DFT results

GaMg2CuS4 in I-42m, #121, Li_Mg center | r²SCAN with HSE06 band edges (remark: further charges may be stable) | (-/0) thermodynamic transition level above the valence band edge 0.73 eV | (-/0) thermodynamic transition level below the conduction band edge 2.23 eV
GaAl3N4 in P-43m, Si on Al's site | HSE06 | (0/+) thermodynamic transition level above the valence band edge 4.53 eV | (0/+) thermodynamic transition level below the conduction band edge 0.10 eV
hexagonal La2O3, Si_i center | HSE06 (remark: further charges may be stable) | (2+/4+) thermodynamic transition level above the valence band edge 3.28 eV | (2+/4+) thermodynamic transition level below the conduction band edge 1.99 eV | (0/2+) thermodynamic transition level above the valence band edge 4.23 eV | (0/2+) thermodynamic transition level below the conduction band edge 1.05 eV
In4Se3 in Pnnm, #58, Br_Se center, Wyckoff position 4g (0.34, 0.42, 0) | HSE06 | (0/+) thermodynamic transition level above the valence band edge 0.60 eV | (0/+) thermodynamic transition level below the conduction band edge 0.00 eV
Sr3SiO in Pnma, #62, H_i center | r²SCAN+rVV10 with HSE06 band edges (remark: further charges may be stable) | (-/+) thermodynamic transition level above the valence band edge 0.56 eV | (-/+) thermodynamic transition level below the conduction band edge 0.15 eV
gamma-LiBO2, V_B center | HSE06 | (2+/3+) thermodynamic transition level above the valence band edge 0.98 eV | (2+/3+) thermodynamic transition level below the conduction band edge 8.23 eV | (+/2+) thermodynamic transition level above the valence band edge 1.40 eV | (+/2+) thermodynamic transition level below the conduction band edge 7.82 eV
RbDyO2 in R-3m, Mg on Dy's site | HSE06 (remark: 4f levels left out) | (-/+) thermodynamic transition level above the valence band edge 0.93 eV | (-/+) thermodynamic transition level below the conduction band edge 4.14 eV
Cd3Se2S in Cc, F on Se's site, site 4a at 0.38 0.25 0.63 | HSE06 | (0/+) thermodynamic transition level above the valence band edge 1.67 eV | (0/+) thermodynamic transition level below the conduction band edge 0.02 eV
m-ZrO2, H_i-N_O complex | HSE06 | (0/2+) thermodynamic transition level above the valence band edge 1.73 eV | (0/2+) thermodynamic transition level below the conduction band edge 3.47 eV | (2-/0) thermodynamic transition level above the valence band edge 4.47 eV | (2-/0) thermodynamic transition level below the conduction band edge 0.74 eV
chalcopyrite SnMgAs2, V_Sn center | HSE06 (remark: further charges may be stable) | (+/2+) thermodynamic transition level above the valence band edge 0.30 eV | (+/2+) thermodynamic transition level below the conduction band edge 0.99 eV | (0/+) thermodynamic transition level above the valence band edge 0.37 eV | (0/+) thermodynamic transition level below the conduction band edge 0.92 eV
M'-LuTaO4 in P2/c, interstitial Ta | r²SCAN with HSE06 band edges | (+/2+) thermodynamic transition level above the valence band edge 3.67 eV | (+/2+) thermodynamic transition level below the conduction band edge 2.09 eV | (0/+) thermodynamic transition level above the valence band edge 4.40 eV | (0/+) thermodynamic transition level below the conduction band edge 1.35 eV | (-/0) thermodynamic transition level above the valence band edge 4.69 eV | (-/0) thermodynamic transition level below the conduction band edge 1.07 eV
Y2MoO12Se3 in P-1, #2, Y_Mo center | DD-RSH-CAM | (-/2+) thermodynamic transition level above the valence band edge 2.66 eV | (-/2+) thermodynamic transition level below the conduction band edge 2.71 eV | (3-/-) thermodynamic transition level above the valence band edge 4.10 eV | (3-/-) thermodynamic transition level below the conduction band edge 1.27 eV
Sc2Se3 in C2/m, interstitial H | HSE06 (remark: further charges may be stable) | (-/+) thermodynamic transition level above the valence band edge 1.29 eV | (-/+) thermodynamic transition level below the conduction band edge 0.11 eV
ferroelectric TaLiO3 in R3c, #161, Cl_i center | DD-RSH-CAM | (+/2+) thermodynamic transition level above the valence band edge 2.60 eV | (+/2+) thermodynamic transition level below the conduction band edge 4.09 eV | (-/+) thermodynamic transition level above the valence band edge 3.50 eV | (-/+) thermodynamic transition level below the conduction band edge 3.19 eV
LuTlTe2 in R-3m, #166, Lu_Tl center | HSE06 (remark: further charges may be stable) | (+/2+) thermodynamic transition level above the valence band edge 0.90 eV | (+/2+) thermodynamic transition level below the conduction band edge 0.06 eV | (0/+) thermodynamic transition level above the valence band edge 0.95 eV | (0/+) thermodynamic transition level below the conduction band edge 0.01 eV
forsterite (Mg2SiO4) in Pnma, #62, Mg_i center | r²SCAN with HSE06 band edges (remark: further charges may be stable) | (+/2+) thermodynamic transition level above the valence band edge 5.74 eV | (+/2+) thermodynamic transition level below the conduction band edge 0.96 eV | (0/+) thermodynamic transition level above the valence band edge 6.39 eV | (0/+) thermodynamic transition level below the conduction band edge 0.30 eV
sillimanite (Al2SiO5), H_i center | HSE06 | (-/+) thermodynamic transition level above the valence band edge 4.57 eV | (-/+) thermodynamic transition level below the conduction band edge 2.50 eV
K6Si2O7 in P21/c, N on O's site, site 2a at 0 0 0 | HSE06 | (0/+) thermodynamic transition level above the valence band edge 0.74 eV | (0/+) thermodynamic transition level below the conduction band edge 4.51 eV | (-/0) thermodynamic transition level above the valence band edge 2.43 eV | (-/0) thermodynamic transition level below the conduction band edge 2.82 eV
SnBi12O20 in I23, #197, Bi_i center | HSE06 | (+/3+) thermodynamic transition level above the valence band edge 2.64 eV | (+/3+) thermodynamic transition level below the conduction band edge 0.88 eV
wurtzite ZnO in P63mc, O vacancy | HSE06 | (0/2+) thermodynamic transition level above the valence band edge 1.63 eV | (0/2+) thermodynamic transition level below the conduction band edge 0.90 eV
BaSO4 in Pnma, #62, V_O center, 8d site (0.08, 0.03, 0.81) | HSE06 | (0/2+) thermodynamic transition level above the valence band edge 2.27 eV | (0/2+) thermodynamic transition level below the conduction band edge 5.85 eV
MgGa2SnAs4 in I-42m, Al on Mg's site | HSE06 | (0/+) thermodynamic transition level above the valence band edge 1.17 eV | (0/+) thermodynamic transition level below the conduction band edge 0.00 eV
ScSr2SbO6 in P21/c, #14, Sb_Sc center | r²SCAN with HSE06 band edges (remark: further charges may be stable) | (0/2+) thermodynamic transition level above the valence band edge 3.40 eV | (0/2+) thermodynamic transition level below the conduction band edge 2.30 eV
β-GaNaO2, Na_i center | HSE06 | (0/+) thermodynamic transition level above the valence band edge 4.53 eV | (0/+) thermodynamic transition level below the conduction band edge 0.13 eV